Computed values

With r2SCAN+rVV10 with HSE06 band edges, we obtain for Ga vacancy in Ga2TeSe2 in I41md an E(-2/-3) - E_VBM of 1.95 eV and an E_CBM - E(-2/-3) of 0.58 eV. Calculations on Sb replacing Ge (Sb(Ge)) in AgInGeTe₄ in I-4 with HSE06 (remark: further charges may be stable) yield an E(+1/0) - E_VBM of 0.84 eV and an E_CBM - E(+1/0) of 0.50 eV.